HfZrC₂ (R3̄m) | DFT (r2SCAN) | volume of the unit cell (hexagonal axes): 153.4 Å³ | number of formula units Z: 3
C₃H₉HgI₃S (P2₁/c) | r2SCAN+rVV10 | volume of the unit cell (Z = 4): 1153 Å³
MnGeO₄ (Pmn2₁) | DFT (r2SCAN) | volume of the unit cell (Z = 6): 334.1 Å³
VAlC2 (P3m1) | hybrid DFT (HSE06) (remark: doubtful: it relaxed to a cell whose proportions differ from the given one's by over 8%) | volume of the unit cell (4 atoms): 45.61 Å³